DFT results

We ran r²SCAN on a (010)-oriented NaLa₂OsO₆ surface (P2₁/c) (top layer O, then O and La) and found that its outer atoms move out from slab middle (O) is -0.33 Å.

We ran r²SCAN on a (102)-oriented FePt₂Zn surface (P4/mmm) (top layer FePt₂Zn, then FePt₂Zn) and found that its outer atoms move out from slab middle (Pt) is -0.08 Å, its outer atoms move out from slab middle (Zn) is 0.11 Å and its outer atoms move out from slab middle (Fe) is 0.00 Å.

When the (100) surface of SrBi3 (Pm-3m) (ending in half a plane of Bi over SrBi) is calculated with r2SCAN+rVV10, the outer atoms move out from slab middle (Bi) is -0.19 Å.

We ran r2SCAN+rVV10 on a (001)-oriented BaCu₂Te₂ surface (Pnma) (top layer CuTe, then Cu) and found that its outer atoms move out from slab middle (Cu) is -0.49 Å and its outer atoms move out from slab middle (Te) is 0.07 Å.

We ran r²SCAN on the (11-1) surface of beta-Zn2P2O7 (C2/m) (ending in half a plane of O over half a plane of O and P) and found that its outer atoms move out from slab middle (O) is -0.49 Å.

When a (10-1)-oriented La₆P₅ surface (C2/m) (top layer La, then La₄P₅) is calculated with r2SCAN+rVV10, the outer atoms move out from slab middle (La) is -0.07 Å.

We ran r²SCAN on a (010)-oriented NdCoC₂ surface (Cc) (top layer C, then NdCoC) and found that its outer atoms move out from slab middle (C) is -0.38 Å.

We ran r²SCAN on the (102) surface of TmCuAs2 (P4/nmm) (ending in CuAs over Tm) and found that its outer atoms move out from slab middle (As) is 0.04 Å and its outer atoms move out from slab middle (Cu) is -0.35 Å.

We ran r²SCAN on a (110)-oriented fluorite-type AuGa₂ surface (top layer a half layer of AuGa₂, then AuGa₂) and found that its outer atoms move out from slab middle (Au) is -0.33 Å and its outer atoms move out from slab middle (Ga) is -0.28 Å.

We ran r²SCAN on a (01-12)-oriented CaBPO₅ surface (P3₁21) (top layer BO₂, then O) and found that its outer atoms move out from slab middle (B) is -0.42 Å and its outer atoms move out from slab middle (O) is -0.31 Å.

When the (-123) surface of Ca(H2PO4)2·H2O (P-1) (ending in H over H (out of CaH4O5), O (out of HPO2), H2O (out of CaH4O5), O (out of PO2), PO (out of PO2), H, CaH2O4 (out of CaH4O5), HPO (out of HPO2), HPO2, CaH3O5 (out of CaH4O5) and PO2) is calculated with r2SCAN+rVV10, the outer atoms move out from slab middle (H) is 0.03 Å.

We ran r2SCAN+rVV10 on a (100)-oriented Ba₆BiSe₄ surface (Cmcm) (top layer Ba₆BiSe₄, then Ba₆BiSe₄) and found that its outer atoms move out from slab middle (Bi) is -0.01 Å and its outer atoms move out from slab middle (Se) is -0.15 Å.

We ran r²SCAN on a (10-10)-oriented MgZn2-type TbTc₂ surface (top layer Tb₂Tc, then 2 Tc) and found that its outer atoms move out from slab middle (Tb) is 0.13 Å and its outer atoms move out from slab middle (Tc) is -0.41 Å.

We ran r²SCAN on a (10-14)-oriented Y₂AuAl₆Si₄ surface (R-3m) (top layer Si, then YAl₂) and found that its outer atoms move out from slab middle (Si) is -0.05 Å.

When a (101) slab of keatite (SiO₂) (P4₃2₁2) (top layer SiO, then O) is calculated with r²SCAN, the outer atoms move out from slab middle (Si) is -0.46 Å and the outer atoms move out from slab middle (O) is -0.23 Å.

When a (001)-oriented Ca₂BN₂H surface (Pnma) (top layer Ca, then N) is calculated with r²SCAN, the outer atoms move out from slab middle (Ca) is -0.25 Å.

We ran r²SCAN on a (100)-oriented MoCr₂MnAl₂ surface (P4mm) (top layer a half layer of CrMnAl, then MoCrAl) and found that its outer atoms move out from slab middle (Cr) is 0.07 Å, its outer atoms move out from slab middle (Mn) is 0.06 Å and its outer atoms move out from slab middle (Al) is -0.12 Å.

We ran r²SCAN on a (010)-oriented thortveitite-type Sc₂Ge₂O₇ surface (top layer Sc, then 2 O) and found that its outer atoms move out from slab middle (Sc) is -0.30 Å.

When a (100)-oriented orthorhombic Sr₂Si surface (top layer Sr, then Sr) is calculated with r²SCAN, the outer atoms move out from slab middle (Sr) is -0.56 Å.

When the (100) surface of rock-salt EuS (Fm-3m) (ending in EuS over EuS) is calculated with r2SCAN+rVV10, the outer atoms move out from slab middle (Eu) is -0.07 Å and the outer atoms move out from slab middle (S) is 0.02 Å.

We ran r2SCAN+rVV10 on a (001)-oriented C₂₀H₄₄Li₂N₄ surface (P-1) (top layer H, then H (out of CH₂), CH (out of CH₂), H (out of CH₂), CH, CH (out of CH₂) and 2 H) and found that its outer atoms move out from slab middle (H) is 0.00 Å.

We ran r²SCAN on a (10-10)-oriented AlB2-type VB₂ surface (P6/mmm) (top layer a half layer of V, then B) and found that its outer atoms move out from slab middle (V) is -0.27 Å.

When a (10-11)-oriented Mo₉Se₁₁ surface (P6₃/m) (top layer Se (out of MoSe), then Se, Mo (out of MoSe) and 2 Se) is calculated with r²SCAN, the outer atoms move out from slab middle (Se) is 0.01 Å.

When the (10-11) surface of Hf2InN (P63/mmc) (ending in half a plane of N over In) is calculated with r²SCAN, the outer atoms move out from slab middle (N) is -0.28 Å.

We ran r²SCAN on a (0001)-oriented LaYPt₂Ga₂ surface (P-3m1) (top layer a half layer of La, then PtGa) and found that its outer atoms move out from slab middle (La) is -0.40 Å.

We ran r2SCAN+rVV10 on the (10-4) surface of KNdGeS4 (P21) (ending in K (out of K2Nd2Ge2) over S, half a plane of K2Nd2Ge2, 3 S, S, 3 S, KNd2Ge2 (out of K2Nd2Ge2) and 3 S) and found that its outer atoms move out from slab middle (K) is -0.19 Å.

When the (10-1) surface of C16H36Ag2N4O5 (C2) (ending in H (out of 3 H) over H (out of CH3O), C, CH2O (out of CH3O), 2 H, 2 H (out of 3 H) and O) is calculated with r2SCAN+rVV10, the outer atoms move out from slab middle (H) is -0.21 Å.

We ran r2SCAN+U on a (10-2)-oriented K₆Co₂O₇ surface (P2₁/c) (top layer O, then K) and found that its outer atoms move out from slab middle (O) is -0.01 Å.

We ran r²SCAN on a (110) slab of Al₅O₆(BO₃) (Cmc2₁) (top layer O (out of AlO₂), then AlO (out of AlO₂) and Al) and found that its outer atoms move out from slab middle (O) is -0.01 Å.

We ran r²SCAN on a (010)-oriented NiBi surface (Cmcm) (top layer Bi, then Ni) and found that its outer atoms move out from slab middle (Bi) is 0.05 Å.

When a (001)-oriented WRu₆Al₅ surface (Cmmm) (top layer a half layer of Al, then 3 Ru) is calculated with r²SCAN, the outer atoms move out from slab middle (Al) is -0.21 Å.

When a (001)-oriented YCoSn surface (Pnma) (top layer Y, then Sn) is calculated with r²SCAN, the outer atoms move out from slab middle (Y) is -0.30 Å.